r2SCAN predicts that Zn2Pt8Ge [No. 12] has a volume of 15.0 Å³ per atom.